Calculated properties

Crystal; Space group; Functional; Result
C21H14N2O2; No. 2; r2SCAN+rVV10; "Bader partial charge averaged over C sites 0.04 e; Bader partial charge averaged over H sites 0.08 e; Bader partial charge averaged over O sites -0.51 e; Bader partial charge averaged over N sites -0.49 e"
Au2PtMg4; No. 166; r2SCAN; "Bader partial charge averaged over Mg sites 1.58 e; Bader partial charge averaged over Pt sites -1.94 e; Bader partial charge averaged over Au sites -2.20 e"
Hf6CO; No. 12; r2SCAN; "Bader partial charge averaged over Hf sites 0.69 e; Bader partial charge averaged over C sites -2.60 e; Bader partial charge averaged over O sites -1.55 e"
Al6RhLa; No. 123; r2SCAN; "Bader partial charge averaged over La sites 1.33 e; Bader partial charge averaged over Rh sites -3.90 e; Bader partial charge averaged over Al sites 0.52 e"
SnAlHf4N2; No. 187; r2SCAN; "Bader partial charge averaged over Hf sites 1.45 e; Bader partial charge averaged over Al sites -0.87 e; Bader partial charge averaged over Sn sites -0.98 e; Bader partial charge averaged over N sites -1.98 e"
panichiite (ammonium chlorostannate); -; r2SCAN+rVV10; "Bader partial charge averaged over N sites -1.11 e; Bader partial charge averaged over H sites 0.49 e; Bader partial charge averaged over Sn sites 2.13 e; Bader partial charge averaged over Cl sites -0.64 e"
Al9Rh3Mg2; No. 15; r2SCAN; "Bader partial charge averaged over Mg sites 1.62 e; Bader partial charge averaged over Rh sites -4.56 e; Bader partial charge averaged over Al sites 1.16 e"
Nb2ZrCa3N6; No. 12; r2SCAN; "Bader partial charge averaged over Ca sites 1.39 e; Bader partial charge averaged over Zr sites 2.22 e; Bader partial charge averaged over Nb sites 2.20 e; Bader partial charge averaged over N sites -1.80 e"
Fr4O5Te; No. 79; r2SCAN+rVV10; "Bader partial charge averaged over Fr sites 0.85 e; Bader partial charge averaged over O sites -1.31 e; Bader partial charge averaged over Te sites 3.16 e"
Bi2PtS; No. 166; r2SCAN; "Bader partial charge averaged over Pt sites -0.96 e; Bader partial charge averaged over Bi sites 0.91 e; Bader partial charge averaged over S sites -0.86 e"
ZrTaAg; P4/nmm; r2SCAN; "Bader partial charge averaged over Zr sites 1.14 e; Bader partial charge averaged over Ta sites -0.44 e; Bader partial charge averaged over Ag sites -0.70 e"
La2Cu5Al12; R-3m; r2SCAN; "Bader partial charge averaged over La sites 1.27 e; Bader partial charge averaged over Cu sites -1.10 e; Bader partial charge averaged over Al sites 0.25 e"